Calculated properties

crystal, space group, theory, result
PbZnBr4, #141, r2SCAN+rVV10, hole mass (in the ab plane) 0.79 m_e; hole mass (along c) 10 m_e
VO2F, #144, r2SCAN, hole mass (in the ab plane) 4.0 m_e; hole mass (along c) 24 m_e
ordered GeTe0.5Se0.5, #166, r2SCAN, hole mass (in the ab plane) 0.039 m_e; hole mass (along c) 0.030 m_e
InPuVCl6, #163, r2SCAN+U+rVV10, hole mass (along c) 44 m_e